Calculated properties

We ran HSE06 on tetragonal Rb2TeCl4Br2 in I4/mmm, tetragonal (-1.6% uniaxial strain along [110]) and found that its calculated smallest direct gap is 3.326 eV and its hole mass (harmonic mean over directions) is 1.426 m_e.

We ran r2SCAN on orthorhombic Zr3GeAs2 in Immm, orthorhombic and found that its absorption of a small sphere in water (400 to 700 nm) is 13 μm²/μm³ and its absorption of a small sphere in water (700 to 1350 nm) is 9.7 μm²/μm³.

We ran r2SCAN on Ca2CuAu7 in P-4m2 and found that its absorption of a small sphere in water (400 to 700 nm) is 25 μm²/μm³ and its absorption of a small sphere in water (700 to 1350 nm) is 6.4 μm²/μm³.

When monoclinic Fr3BAsP in Cc, monoclinic is calculated with r2SCAN+rVV10, the field gradient Vzz (B) is -2.76 ×10²¹ V/m², the field gradient's asymmetry (B) is 0.01, the quadrupole coupling size (B) is 2.71 MHz, the highest NQR line (B) is 1.36 MHz, the field gradient Vzz (As) is -2.00 ×10²¹ V/m² and the field gradient's asymmetry (As) is 0.85.

When tetragonal Sc2Ir5GaB2 in P4/mbm, tetragonal is calculated with r2SCAN, the states at the Fermi level is 0.11 per eV per atom.

We ran HSE06 on tetragonal MnRu4Sn3 in I4/mmm, tetragonal and found that its magnetic moment is 0.00 μB per atom.

We ran r2SCAN on triclinic YbS2 in P-1, triclinic and found that its mean Bader charge (Yb) is 1.75 e and its mean Bader charge (S) is -0.88 e.

We ran r2SCAN on Mg3PdIn2 in Cmmm and found that its interband ε2 (0.5 eV) is 133, its interband ε2 (0.75 eV) is 71, its interband ε2 (1 eV) is 47, its interband ε2 (1.25 eV) is 35, its interband ε2 (1.5 eV) is 21 and its interband ε2 (2 eV) is 15.